Simulation summary

La5Pd5Cu2 (C2/m) / r2SCAN / interband part of Im ε(ω) at a photon energy of 3 eV: 13 / interband part of Im ε(ω) at a photon energy of 5 eV: 7.2